| Formula | Space group | Theory | Result |
|---|---|---|---|
| LuSbO4 | Cmmm | PBE | cell volume V 159.2 Å³; number of atoms in the cell 12 |
| Al4P2S3 | Cmc21 | HSE06 | volume of the unit cell 2354 Å³; number of formula units Z 12; volume per atom 21.80 Å³ |
| Ca3Hg2Ga | P4/mmm | r²SCAN | cell volume (Z = 1) 154.6 Å³ |
| TaMnGe | P-62m | PBE | unit cell volume 132.1 Å³; number of atoms in the cell 9 |
| ScPt2Zn | Fm-3m | r²SCAN | unit cell volume 253.6 Å³; number of formula units Z 4 |
| Mn2ZnAs2 | P-3m1 | PBE+D3 | cell volume 74.00 Å³; number of atoms in the cell 5 |
| LiMgMn2S4 | P1 | r²SCAN | unit cell volume 167.7 Å³; number of atoms in the cell 8 |
| Cd2SeTe | P3m1 | bond-order (force field) | cell volume V (4 atoms) 122.7 Å³; volume per atom 30.67 Å³ |
| Ba15MgSn8O32 | Cm | r2SCANh | unit cell volume (112 atoms) 1821 Å³ |
| Ru | Pm-3n | LDA | volume of the unit cell (8 atoms) 108.2 Å³ |
| MgBi2O6 | P-421m | MACE-MPA-0 (machine-learned potential) | cell volume 248.7 Å³; number of formula units Z 2; volume per atom 13.82 Å³ |
| CsAg3O2 | P-3m1 | PBE | unit cell volume 164.7 Å³; number of atoms in the cell 6 |
| Zn3SSe2 | P3m1 | r2SCAN+D3(BJ)-ATM | unit cell volume (12 atoms) 257.1 Å³ |
| Cs2Rb4Zn2O5 | C2/m | r²SCAN | unit-cell volume (26 atoms) 597.7 Å³ |
| BaCaSn | Pnma | r2SCAN+rVV10 | conventional cell volume 450.1 Å³; number of atoms in the cell 12 |
| Ta3AlC2 MAX phase | - | PET-OMAD-S (machine-learned potential) | unit cell volume (Z = 2) 156.9 Å³; volume per atom 13.08 Å³ |
| GaBP2 | Aem2 | r2SCAN+rVV10 | volume of the conventional unit cell 315.4 Å³; number of atoms in the cell 16 |
| Ho3Pt4Al4 | Immm | PBE | volume of the conventional unit cell 419.3 Å³; number of formula units Z 2; volume per atom 19.06 Å³ |
| Hf2V3Co | R-3m | SevenNet-0 (machine-learned potential) | cell volume V (hexagonal axes, 18 atoms) 284.5 Å³ |
| VCrB2 | Amm2 | r²SCAN | cell volume V 68.64 Å³; number of formula units Z 2 |
| CdHg3SeS2Te | Cm | PET-MAD-S 1.6 (machine-learned potential) | unit cell volume 465.2 Å³; number of atoms in the cell 16 |
| ThFe2Co3 | P6/mmm | r²SCAN | volume of the unit cell (6 atoms) 88.08 Å³ |
| ZnGaSbTe | Pmc21 | r²SCAN | unit-cell volume 231.6 Å³; number of formula units Z 2 |
| KLiHgS2 | I-4m2 | PET-MAD-S 1.6 (machine-learned potential) | cell volume V 233.9 Å³; number of formula units Z 2; volume per atom 23.39 Å³ |
| TaP4 | P4/mmm | MACE-MPA-0 (machine-learned potential) | unit cell volume (Z = 1) 83.81 Å³ |
| CuIrO3 | P2/m | r²SCAN | volume of the unit cell 770.7 Å³; number of atoms in the cell 70 |
| CsHSO3 | R3m | PBE | volume of the conventional unit cell (hexagonal axes, Z = 3) 345.8 Å³ |
| TaPbP | P4/nmm | r²SCAN | conventional cell volume 121.7 Å³; number of atoms in the cell 6 |
| RbCrBr3 | Pm-3m | r2SCAN+rVV10 | conventional cell volume 143.3 Å³; number of formula units Z 1 |
| Cu3Sn | Pmmn | BEEF-vdW | unit cell volume (8 atoms) 120.2 Å³ |
| PtZnSi | F-43m | r²SCAN | unit cell volume (Z = 4) 195.5 Å³ |
| Ti4Ni3Pd9 | P63/mmc | r²SCAN | cell volume (32 atoms) 447.7 Å³ |